| Crystal | Symmetry | Theory | Density of electronic states at εF [per eV per atom] |
|---|---|---|---|
| BaRhCuSb2 | No. 129 | r2SCAN meta-GGA | 0.45 |
| Sr3YSn6 | R-3c | r2SCAN meta-GGA | 0.52 |
| SrAgGa | No. 12 | r2SCAN meta-GGA | 0.38 |
| Sr4AlIrO8 | P21/c | r2SCAN meta-GGA | 0.19 |
| CoS | P63/m | r2SCAN meta-GGA | 0.36 |
| CsCl-type VFe | - | r2SCAN meta-GGA | 0.81 |
| Ba6O3NF2 | No. 12 | r2SCAN meta-GGA | 0.20 |
| Ba6InGe2 | No. 71 | r2SCAN meta-GGA | 0.74 |
| NiPt3 | Imm2 | r2SCAN meta-GGA | 0.95 |
| MgHf2Au2 | No. 127 | r2SCAN meta-GGA | 0.51 |
| Ba3Rh4Sb4 | Immm | r²SCAN+rVV10 | 0.66 |
| La2MnFeSi4 | No. 38 | r2SCAN meta-GGA | 0.42 |
| BiRh2Te3 | No. 164 | r²SCAN+rVV10 | 0.19 |
| Ti2Ni2In | No. 136 | r2SCAN meta-GGA | 0.63 |
| Ba4NTe2 | No. 139 | r²SCAN+rVV10 | 0.49 |
| La3Ni2As2N3 | I4/mmm | r2SCAN meta-GGA | 0.36 |
| ordered SrIn0.75Ga0.25 | No. 25 | r2SCAN meta-GGA | 0.52 |
| ordered Hg0.8Cd0.2Te | No. 156 | r²SCAN+rVV10 | 0.004 |
| YZr2Rh2 | No. 139 | r2SCAN meta-GGA | 0.69 |
| Sc2Hf3NbN6 | No. 12 | r2SCAN meta-GGA | 0.24 |
| Pd6Zn2Bi | No. 12 | r2SCAN meta-GGA | 0.54 |
| Sc4RuBi | No. 15 | r2SCAN meta-GGA | 0.75 |
| CaPt2Zn3 | No. 191 | r2SCAN meta-GGA | 0.33 |
| CaPt2Ga2 | No. 139 | r2SCAN meta-GGA | 0.33 |
| ordered ScTe0.75Se0.25 | No. 65 | r2SCAN meta-GGA | 0.62 |
| SrAgBi | No. 194 | r²SCAN+rVV10 | 0.010 |
| CrMnGaC | No. 164 | r2SCAN meta-GGA | 0.39 |
| ScAlGe | No. 62 | r2SCAN meta-GGA | 0.33 |
| Rh2IrPt9 | P4/mmm | r2SCAN meta-GGA | 1.68 |
| Ta4BC2 | No. 63 | r2SCAN meta-GGA | 0.33 |
| NiCuGa | No. 8 | r2SCAN meta-GGA | 0.41 |
| W2Ru5Ir | No. 38 | r2SCAN meta-GGA | 0.72 |